First-principles data

Formula  Symmetry  Theory  Result
monoclinic Sr2ZnPN  P21/m  r2SCAN shifted to the HSE06 gap  principal refractive index at 589 nm (axis inclined 5° to c) 2.74; refractive index at 589 nm nearly normal to the bc plane 3.05; nb(589 nm) 3.32
Ba3YMo2O9  C2/m  r2SCAN+U shifted to the HSE06 gap  nb(589 nm) 2.11; refractive index at 589 nm nearly normal to the bc plane 2.19; principal refractive index at 589 nm (axis inclined 7° to c) 2.53